HSE06 predicts that U₂Cs₃Ge₂O₁₁ in P2₁/c, monoclinic has a sizes of the largest moments within atomic spheres (U) of 0.84 μB.

r2SCAN+U predicts that W₁₂MnY₁₁O₄₈ in P2/m, monoclinic (remark: the magnetic order is undecided) has a largest atomic moment of 3.42 μB, a magnetisation of 0.10 T and a lead of parallel spins over the best other order of -3 meV per magnetic atom.

PBEsol predicts that SrAgLiGe2 in I-4m2 (on the lattice of SrAgCuGe2) (remark: without LO-TO splitting) has a highest zone-center phonon of 379 cm-1.

r2SCAN+rVV10 gives RhGeTe₃ in R-3, rhombohedral (at 600 K) a frequency below which heat is carried in 100 nm grains (50%) of 40 cm-1 and a frequency below which heat is carried in 100 nm grains (90%) of 79 cm-1.

r2SCAN shifted to the HSE06 gap predicts that ScY₃C₂S₂ in P3m1, trigonal has a calculated onset above band gap of 0.41 eV, an onset of direct absorption at 10 per μm of 1.24 eV, a direct absorption at 589 nm of 18 per μm and an efficiency of an ideal solar cell 0.5 μm thick by direct absorption of 14.7 %.

r2SCAN gives Bi₂YO₄Br in P4/mmm, tetragonal a formation energy of -2.2 eV/atom.

r2SCAN with the coupling to phonons predicts that AcCd2 in Imma has a Sommerfeld coefficient γ in r2SCAN of 10.95 mJ/(mol K²).

r2SCAN predicts that HgCu₂GeSe₃S in Cm, monoclinic has a volume of 22 Å³/atom.